Calculated properties

formula; space group; functional; result
NpO₅Ta; No. 15; r2SCAN+U; magnitude of m_s(Np) with SOC 1.58 Bohr magnetons
Cl₆CrNaPb; No. 163; r2SCAN+U+rVV10; "magnitude of m_s(Cr) with SOC 2.74 Bohr magnetons; total spin magnetization with SOC 3.00 μB per formula unit"